Calculations on Al3MnLa3Si2 in P-62m, hexagonal with r²SCAN + SOC yield a magnetocrystalline anisotropy coefficient of -0.059 MJ/m³ and an anisotropy energy E_ani of -0.074 meV per magnetic atom.
Calculations on ZrIr in P21/m with r2SCAN yield a N(EF) with SOC of 0.51 per eV per atom and a binding energy per atom relative to free atoms (SOC included) of 6.92 eV/atom.